With PET-MAD-S 1.6 (machine-learned potential), we obtain for CaGeMoO6 (space group P312) a volume of the unit cell (Z = 1) of 110.6 Å³ and a volume per atom of 12.29 Å³.
With r²SCAN, we obtain for trigonal Ge2 N2 Ti3 (space group P-3m1) a unit-cell volume (Z = 1) of 88.27 Å³.
With SevenNet-0 (machine-learned potential), we obtain for orthorhombic Ge2 Pd1 Pt5 Si1 (space group Amm2) a conventional cell volume (18 atoms) of 280.2 Å³ and a volume per atom of 15.57 Å³.
With r²SCAN, we obtain for hexagonal Cu3 Rh2 Sr1 (space group P6/mmm) a conventional cell volume of 291.8 Å³ and a number of atoms in the cell of 18.
Calculations on trigonal Ge2 O5 Sc2 (space group P-3m1) with rev-vdW-DF2 yield a volume of the conventional unit cell (9 atoms) of 117.8 Å³ and a volume per atom of 13.09 Å³.
With r²SCAN, we obtain for TiO2 (space group Pmmn) a unit-cell volume (6 atoms) of 68.64 Å³ and a volume per atom of 11.44 Å³.
Calculations on orthorhombic Al1 Ru6 Ti5 (space group Immm) with r2SCAN+rVV10 yield a unit cell volume (Z = 2) of 338.8 Å³.
Calculations on L12 TiRh3 with GGA-PBE yield a cell volume of 57.04 Å³, a number of formula units Z of 1 and a volume per atom of 14.26 Å³.
With r²SCAN, we obtain for tetragonal Y2Ti2O5S2 (yttrium titanium oxysulfide) (space group I4/mmm) a unit cell volume of 326.3 Å³, a number of formula units Z of 2 and a volume per atom of 14.83 Å³.
With MACE-MPA-0 (machine-learned potential), we obtain for trigonal C1 N1 Nb1 W1 (space group P3m1) a volume of the unit cell (4 atoms) of 42.82 Å³ and a volume per atom of 10.71 Å³.
With r²SCAN, we obtain for monoclinic Ni1 Pd1 Sn1 (space group P2_1/m) a unit cell volume of 93.71 Å³ and a number of atoms in the cell of 6.
Calculations on trigonal Al1 Cl4 Zn1 (space group P-3) with r²SCAN yield a unit cell volume of 336.1 Å³ and a number of formula units Z of 2.